Simulation summary

formula & space group & theory & result \\
\hline
La$_3$ThP$_4$ (lanthanum thorium phosphide) & Pm$\bar{3}$m, cubic & r2SCAN & ρ 5.92 g cm⁻³; energy relative to the most stable decomposition products 16 meV atom⁻¹; E$_{coh}$ 5.73 eV/atom; N(E$_F$) 0.24 per eV per atom \\
Ca$_2$CuAl$_7$ intermetallic & P$\bar{4}$m2, tetragonal & r2SCAN & resistivity × MFP, worst axis 110 ×10⁻¹⁶ Ω m² \\